First-principles data

## Sc4PdAu2Ga (R-3m)
PBEsol+DMFT results
electronic heat capacity coefficient: 14.016 mJ/(mol K²)

## TaVB4 (P6/mmm), on the lattice of ScVB4
PBEsol+DMFT results
electronic heat capacity coefficient: 8.772 mJ/(mol K²)

## intermetallic VReFe4 (F-43m, No. 216), (001) biaxial strain, ε = -2%
PBEsol+DMFT results
electronic heat capacity coefficient: 50.886 mJ/(mol K²)

## intermetallic TaCr2 (I4_1/amd, No. 141)
PBEsol+DMFT results
electronic heat capacity coefficient: 8.760 mJ/(mol K²)

## palladium platinum antimonide PdPtSb2 (P-3m1, No. 164)
PBEsol+DMFT results
electronic heat capacity coefficient: 4.384 mJ/(mol K²)

## intermetallic CoNi2Cu2 (P-3m1, No. 164)
PBEsol+DMFT results
electronic heat capacity coefficient: 50.25 mJ/(mol K²)

## YRu2GeP (I4mm, No. 107)
PBEsol+DMFT results
electronic heat capacity coefficient: 4.240 mJ/(mol K²)

## Ti6C (P-31m)
PBEsol+DMFT results
electronic heat capacity coefficient: 13.678 mJ/(mol K²)